According to r²SCAN, La3Pd2Pt7 (space group R-3m) has a ratio of absorption cross-section to particle volume for a small sphere suspended in water at wavelengths of 400 to 700 nm of 14 μm²/μm³ and a ratio of absorption cross-section to particle volume for a small sphere suspended in water at wavelengths of 700 to 1350 nm of 4.3 μm²/μm³. According to r²SCAN, Ag4Zn2Al3 (space group C2/m) has a ratio of absorption cross-section to particle volume for a small sphere suspended in water at wavelengths of 400 to 700 nm of 9.3 μm²/μm³ and a ratio of absorption cross-section to particle volume for a small sphere suspended in water at wavelengths of 700 to 1350 nm of 3.3 μm²/μm³.